Calculations on Ag2Hg2GeO5 in P1, No. 1 with r²SCAN+rVV10 yield a formation energy of -0.8 eV/atom.

With r2SCAN meta-GGA, we obtain for Al4N2AsSb in Pmm2, No. 25 a formation energy of -0.5 eV/atom.

With r2SCAN meta-GGA, we obtain for antiperovskite Nd3TlC a formation energy of -0.4 eV/atom.

Calculations on FeB-type ThSi with vdW-DF3-opt2 yield a formation energy of -0.7 eV/atom. In the lab, it shows a formation enthalpy of -126 kJ/mol (298 K).

Calculations on ordered CdS0.4Se0.6 in R-3m, No. 166 with PET-OMAD-S (machine-learned potential) yield a formation energy of -0.5 eV/atom.

Calculations on Ca2InO3F in P4/nmm, No. 129 with r2SCAN meta-GGA yield a formation energy of -2.8 eV/atom.

With r2SCAN meta-GGA, we obtain for ordered Ag2Se0.5S0.5 in Imma, No. 74 a formation energy of -0.1 eV/atom.

Calculations on BaSnF6 in R-3m, No. 166 with r²SCAN+rVV10 yield a formation energy of -3.4 eV/atom.

Calculations on PdSiS in Pca21, No. 29 with MS-B86bl yield a formation energy of -0.4 eV/atom.

Calculations on Na2GeOSe2 in Cmc21, No. 36 with r2SCAN meta-GGA yield a formation energy of -1.2 eV/atom.

Calculations on Co2Ta9S6 in P-62m, No. 189 with r2SCAN meta-GGA yield a formation energy of -0.8 eV/atom.

With r2SCAN meta-GGA, we obtain for Ti2GeSeS4 in P21/m, No. 11 a formation energy of -1.2 eV/atom.

Calculations on CaMgAu2In2 in P-3m1, No. 164 with r²SCAN+SOC yield a formation energy of -0.6 eV/atom.

With r²SCAN+U, we obtain for LuMoO4 in C2/c, No. 15 a formation energy of -2.9 eV/atom.

Calculations on Mn3SnO8 in P63mc, No. 186 with r²SCAN+U yield a formation energy of -1.8 eV/atom.

Calculations on La2InGa in Fm-3m with HSE06 hybrid DFT (remark: doubtful: it includes the strain energy of another functional's geometry) yield a formation energy of -0.6 eV/atom.

Calculations on NaAlPb2O6 in R3, No. 146 with HSE06 hybrid DFT yield a formation energy of -1.5 eV/atom.

Calculations on HfAg4 in I4/m, No. 87 with r2SCAN meta-GGA yield a formation energy of 0.0 eV/atom.

With BLYP, we obtain for Hf3Ge2 in P4/mbm a formation energy of -0.5 eV/atom.

With r2SCAN meta-GGA, we obtain for Na7Tl in Fm-3m, No. 225 a formation energy of 0.0 eV/atom.

Calculations on CaFe2O4-type BaDy2O4 with r²SCAN0 yield a formation energy of -3.6 eV/atom.